First-principles data

In<sub>3</sub>La<sub>2</sub> (space group Fdd2) was studied in r2SCAN meta-GGA, where its σ<sub>abs</sub>/V for a small spherical nanoparticle in water at λ = 400–700 nm equals 17 μm²/μm³ and its σ<sub>abs</sub>/V for a small spherical nanoparticle in water at λ = 700–1350 nm equals 4.7 μm²/μm³.
CaSr<sub>3</sub>Zn<sub>8</sub> (space group R3m) was studied in r2SCAN meta-GGA, where its σ<sub>abs</sub>/V for a small spherical nanoparticle in water at λ = 400–700 nm equals 29 μm²/μm³ and its σ<sub>abs</sub>/V for a small spherical nanoparticle in water at λ = 700–1350 nm equals 2.7 μm²/μm³.
BiRhSm (space group Pnma) was studied in r2SCAN meta-GGA, where its σ<sub>abs</sub>/V for a small spherical nanoparticle in water at λ = 400–700 nm equals 13 μm²/μm³ and its σ<sub>abs</sub>/V for a small spherical nanoparticle in water at λ = 700–1350 nm equals 7.2 μm²/μm³.
Within r2SCAN+rVV10, STe<sub>2</sub>Y<sub>3</sub> (space group P-3m1) is found to have a σ<sub>abs</sub>/V for a small spherical nanoparticle in water at λ = 400–700 nm of 31 μm²/μm³ and a σ<sub>abs</sub>/V for a small spherical nanoparticle in water at λ = 700–1350 nm of 11 μm²/μm³.
Ag<sub>4</sub>InSr<sub>5</sub> (space group P4/mmm) was studied in r2SCAN meta-GGA, where its σ<sub>abs</sub>/V for a small spherical nanoparticle in water at λ = 400–700 nm equals 32 μm²/μm³ and its σ<sub>abs</sub>/V for a small spherical nanoparticle in water at λ = 700–1350 nm equals 11 μm²/μm³.
Within r2SCAN meta-GGA, Y3Mg3Au2Al (space group P-62m) is found to have a σ<sub>abs</sub>/V for a small spherical nanoparticle in water at λ = 400–700 nm of 21 μm²/μm³ and a σ<sub>abs</sub>/V for a small spherical nanoparticle in water at λ = 700–1350 nm of 4.8 μm²/μm³.
Within r2SCAN meta-GGA, GaRh<sub>4</sub>SiZn<sub>2</sub> (space group P4/mmm) is found to have a σ<sub>abs</sub>/V for a small spherical nanoparticle in water at λ = 400–700 nm of 15 μm²/μm³ and a σ<sub>abs</sub>/V for a small spherical nanoparticle in water at λ = 700–1350 nm of 6.1 μm²/μm³.
Within r2SCAN meta-GGA, Ag<sub>4</sub>RuY<sub>5</sub> (space group P4/mmm) is found to have a σ<sub>abs</sub>/V for a small spherical nanoparticle in water at λ = 400–700 nm of 28 μm²/μm³ and a σ<sub>abs</sub>/V for a small spherical nanoparticle in water at λ = 700–1350 nm of 8.1 μm²/μm³.
AgSc<sub>2</sub>Zr<sub>2</sub> (space group I4/mmm) was studied in r2SCAN meta-GGA, where its σ<sub>abs</sub>/V for a small spherical nanoparticle in water at λ = 400–700 nm equals 20 μm²/μm³ and its σ<sub>abs</sub>/V for a small spherical nanoparticle in water at λ = 700–1350 nm equals 4.9 μm²/μm³.
AgIn<sub>2</sub>Mg<sub>5</sub> (space group Imm2) was studied in r2SCAN meta-GGA, where its σ<sub>abs</sub>/V for a small spherical nanoparticle in water at λ = 400–700 nm equals 7.0 μm²/μm³ and its σ<sub>abs</sub>/V for a small spherical nanoparticle in water at λ = 700–1350 nm equals 1.8 μm²/μm³.
ZrCuZn (space group P-6m2) was studied in r2SCAN meta-GGA, where its σ<sub>abs</sub>/V for a small spherical nanoparticle in water at λ = 400–700 nm equals 15 μm²/μm³ and its σ<sub>abs</sub>/V for a small spherical nanoparticle in water at λ = 700–1350 nm equals 4.1 μm²/μm³.
Ba<sub>2</sub>IrRhSn<sub>4</sub> (space group Amm2) was studied in r2SCAN meta-GGA, where its σ<sub>abs</sub>/V for a small spherical nanoparticle in water at λ = 400–700 nm equals 19 μm²/μm³ and its σ<sub>abs</sub>/V for a small spherical nanoparticle in water at λ = 700–1350 nm equals 9.3 μm²/μm³.